Calculated properties

MnScIrO6 [P-31c], at 600 K; r²SCAN+U (remark: metallic, and in good metals electrons carry most of the heat; the lattice part leaves out scattering by electrons, so may be too high); κL along a in a single 100 nm grain: 3.1 W/(m·K); intragrain lattice thermal conductivity along b for a grain size of 100 nm: 3.1 W/(m·K); lattice thermal conductivity κL of an individual 100 nm crystallite along the c axis: 2.8 W/(m·K)
Co2 Cu1 O8 P2 [P-1], at 300 kelvin; r²SCAN+U; κL along a in a single 100 nm grain: 6.5 W/(m·K); intragrain lattice thermal conductivity along b for a grain size of 100 nm: 5.8 W/(m·K); lattice thermal conductivity κL of an individual 100 nm crystallite along the c axis: 5.2 W/(m·K)
B2 O16 Pt1 S4 [P-1]; r²SCAN+rVV10; elastic stiffness C44: 62.9 GPa; elastic stiffness C55: 19.5 GPa; elastic stiffness C66: 8.5 GPa; elastic stiffness C14: -2.6 GPa; elastic stiffness C15: -0.2 GPa; elastic stiffness C16: -2.4 GPa
Mg1 Pd1 Se1(311) surface [F-43m]; DFT-r2SCAN (remark: perhaps lowered by a distortion); surface energy: 0.51 J/m^2
Al4 Pd3 Pt1 Y2 [P-4m2]; DFT-r2SCAN; hyperbolic bandwidth: 0.00 eV; ⟨ε2^inter⟩ (800–2500 nm): 32
SrCrOsO6 [P312]; r²SCAN shifted to the HSE06 gap; RI (long-wavelength limit): 3.04; optical permittivity ε_opt: 9.26; static electronic birefringence: 1.120; birefringence value (Δn) at λ = 589 nm: 2.288; direct-transition absorption onset at α = 1 × 10⁴ cm⁻¹: 1.29 eV; calculated absorption onset energy minus bandgap: 0.25 eV
In3 Se4 [R-3m], atomically thin sheet, 1 monolayer; DFT (LDA) (remark: doubtful); vacuum work function: 5.21 eV
langasite-type Ca3Al3NbSi2O14; DFT-r2SCAN; formation energy from the elements: -3.27 eV per atom
As2 O8 Pb1 Ti1 [C2/m], biaxial ε∥ = +3%, (010) plane; DFT-PBEsol (remark: doubtful); hole conductivity effective mass (directional harmonic mean): 2.223 mₑ
As1 C1 Ti2 [P63/mmc]; r²SCAN+DMFT at 600 K with a fixed double counting, paramagnetic; paramagnetic DMFT band gap: 0.0 eV; m*/m_DFT from DMFT: 1.11; DMFT Sommerfeld coefficient Cel/T per formula unit: 6.8 mJ/(mol K²); highest DMFT-calculated instantaneous local moment along the quantization axis: 1.54 Bohr magnetons; largest long-lived local moment along one axis in paramagnetic DMFT: 0.10 Bohr magnetons
Cd2 Mn1 Nb1 O6 [C2/m]; DFT-HSE06; largest magnitude of the magnetisation integrated over one Mn-centred atomic sphere: 3.33 Bohr magnetons
Ni2 Pd1 Si4 Zr1 [Pm]; DFT-r2SCAN (remark: doubtful: it includes the strain energy of another functional's geometry); formation energy from the elements: -0.47 eV per atom